Calculated properties

| Formula | Symmetry | System | Functional | Result |
|---|---|---|---|---|
| K3Mn2PaSe6 | C2/m | - | r2SCAN+rVV10 | volume per atom 26 Å³/atom |
| HgAg2GeTeS3 | No. 8 | - | r2SCAN+rVV10 | mean Ag on-site force constant 51 N/m; mean Hg on-site force constant 61 N/m; mean Ge on-site force constant 214 N/m; mean Te on-site force constant 116 N/m; mean S on-site force constant 128 N/m |
| SnCu2Pd9 | No. 123 | - | r2SCAN meta-GGA | ρ × λ (worst axis) 19.2 ×10⁻¹⁶ Ω m² |
| Cr2Y2C3 | No. 12 | - | r2SCAN+SOC | magnetocrystalline anisotropy constant 0.36 MJ/m³; magnetic anisotropy energy (MAE) 0.11 meV per magnetic atom |
| Ga2PtLa8 | No. 12 | - | r2SCAN meta-GGA | electronic DOS at the Fermi energy 0.79 per eV per atom |
| NbMnSr2O6 | No. 225 | initial space group: Fm-3m | DFT (PBEsol) | mean density of states in a window of roughly ±0.2 eV centred on EF 0.207 states/eV per atom; spin polarization near EF -92.42 %; largest atomic spin magnetic moment 1.954 μ_B |
| MnK3F6 | No. 14 | - | r2SCAN+U | me* 15.00 m_0 |
| SnTiCa2PN3 | No. 6 | biaxially strained by +1.2% in the (001) plane | PET-OMAD-S (machine-learned potential) | volume per atom 15 Å³/atom |
| V2Nb2SrO11 | No. 8 | - | r2SCAN shifted to the HSE06 gap | direct absorption edge (α = 1 μm⁻¹) 3.96 eV; calculated absorption onset energy minus bandgap 0.26 eV; direct absorption edge (α = 10 μm⁻¹) 4.39 eV; α_direct at λ = 589 nm 0.00 per μm; maximum theoretical PV efficiency for a 0.5-micrometer-thick absorber (direct absorption only) 0.2 % |
| cubic Li2S(110) surface | - | t_film = 4.0 Å | r2SCAN meta-GGA | surface ionisation energy 5.5 eV |
| SnPdTe | No. 29 | - | r2SCAN meta-GGA | principal EFG component Vzz at the Pd site 1.54 ×10²¹ V/m²; ηQ(Pd) 0.67; Pd NQCC (absolute value) 24.6 MHz; maximum palladium nuclear quadrupole resonance (NQR) frequency 6.87 MHz; principal EFG component Vzz at the Sn site 14.1 ×10²¹ V/m²; ηQ(Sn) 0.41 |
| Ga3InP2Sb2 | No. 160 | - | PET-OMat-S (machine-learned potential) | lowest zone-center optical phonon frequency (negative if imaginary) 30.56 cm-1 |